Calculated properties

| formula | space group | method | result |
|---|---|---|---|
| ZnMgSrGe2 | I-4m2 | r²SCAN | bulk modulus 56 GPa |
| TiCoPtAl | I-4m2 | PET-OMat-S (machine-learned potential) | volume 13.9 Å³/atom |
| Ta2CaO6 | P42/mnm | r2SCAN + SOC | valence spin splitting 0.00 meV; valence spin splitting coefficient α 0.00 eV Å; conduction spin splitting 0.00 meV; conduction spin splitting coefficient α 0.00 eV Å |
| Zr7C2 | R3m | r²SCAN | volume 19.6 Å³/atom |
| InPbLiO4 | Imma | r²SCAN | volume 13.6 Å³/atom |
| Ge/In0.1875Al0.25Ga0.5625As heterojunction (substrate: Ge(110)) | - | HSE06 + SOC | hole barrier from the first layer into the second 0.642 eV; calculated first layer's gap 0.716 eV; calculated second layer's gap 1.444 eV |
| AgAs15 | P-1 | r2SCAN+rVV10 | electrons per atom (filled shells, Ag 4d) 9.8; band centre from the valence band top (filled shells, Ag 4d) -4.18 eV; electrons per atom (filled shells, As 4s) 1.7; band centre from the valence band top (filled shells, As 4s) -10.79 eV; electrons per atom (filled shells, As 4p) 3.2; band centre from the valence band top (filled shells, As 4p) -3.58 eV |
| Fe2SrSi2 | Fddd | r²SCAN | density 4.71 g/cm³ |